Crystal	Space group	System	Functional	Result
D019 Ni3Sn	-	Ni 2p photoelectron line, reference: NiAl, in space group 221	r²SCAN	binding energy with respect to EF 852.11 eV; core-level binding energy shift -0.69 eV; initial-state shift -0.45 eV; screening correction to the initial-state core-level shift -0.24 eV
PtAuTe3	P21/m, No. 11	Au 4f photoelectron line, reference: gold, in space group 225	r²SCAN	binding energy with respect to EF 83.82 eV; core-level binding energy shift -0.18 eV; initial-state shift -0.26 eV; screening correction to the initial-state core-level shift 0.08 eV
Mg2Ni	I4/mcm, No. 140	Ni 2p3/2 photoelectron line	HSE06	binding energy with respect to EF 849.97 eV
Mo3B2	P4/mbm, No. 127	B 1s photoelectron line	HSE06	binding energy with respect to EF 188.28 eV
AlTi4N3	P63/mmc	Al 2p core level, reference: aluminium, in space group 225	r²SCAN	binding energy with respect to EF 72.13 eV; core-level binding energy shift -0.57 eV; initial-state shift -0.84 eV; screening correction to the initial-state core-level shift 0.27 eV
ordered InSb0.125As0.875	F-43m, No. 216	Sb 3d photoelectron line, reference: antimony, in space group 166	r²SCAN	binding energy with respect to EF 527.08 eV; core-level binding energy shift -1.12 eV; initial-state shift -1.39 eV; screening correction to the initial-state core-level shift 0.28 eV
LaPt	Cmcm	Pt 4f core level, reference: platinum, in space group 225	r²SCAN	binding energy with respect to EF 71.73 eV; core-level binding energy shift 0.66 eV; initial-state shift -0.07 eV; screening correction to the initial-state core-level shift 0.72 eV
CrB4	Immm, No. 71	B 1s photoelectron line	HSE06	binding energy with respect to EF 187.68 eV
HfTi7N8	Fm-3m	N 1s core level, reference: TiN, in space group 225	r²SCAN	binding energy with respect to EF 397.25 eV; core-level binding energy shift 0.08 eV; initial-state shift 0.03 eV; screening correction to the initial-state core-level shift 0.05 eV
Sc2RuIn	P4/mmm	In 3d core level, reference: indium, in space group 139	r²SCAN	binding energy with respect to EF 443.61 eV; core-level binding energy shift -0.29 eV; initial-state shift -0.24 eV; screening correction to the initial-state core-level shift -0.05 eV
CaCo2P2	I4/mmm, No. 139	P 2p photoelectron line, reference: CoP, in space group 62	r²SCAN	binding energy with respect to EF 128.93 eV; core-level binding energy shift -0.57 eV; initial-state shift -0.70 eV; screening correction to the initial-state core-level shift 0.12 eV
BaPtZn3	Imma, No. 74	Zn 2p photoelectron line, reference: zinc, in space group 194	r²SCAN	binding energy with respect to EF 1021.42 eV; core-level binding energy shift -0.38 eV; initial-state shift -0.45 eV; screening correction to the initial-state core-level shift 0.06 eV
ZrFeP	Pnma, No. 62	Zr 3d photoelectron line, reference: zirconium, in space group 194	r²SCAN	binding energy with respect to EF 179.00 eV; core-level binding energy shift 0.20 eV; initial-state shift 0.02 eV; screening correction to the initial-state core-level shift 0.18 eV
L12 Ni3Pt	-	Pt 4f photoelectron line, reference: platinum, in space group 225	r²SCAN	binding energy with respect to EF 71.67 eV; core-level binding energy shift 0.60 eV; initial-state shift 0.19 eV; screening correction to the initial-state core-level shift 0.41 eV
Co4Pt	I4/m	Pt 4f core level, reference: platinum, in space group 225	r²SCAN	binding energy with respect to EF 71.89 eV; core-level binding energy shift 0.82 eV; initial-state shift 0.40 eV; screening correction to the initial-state core-level shift 0.42 eV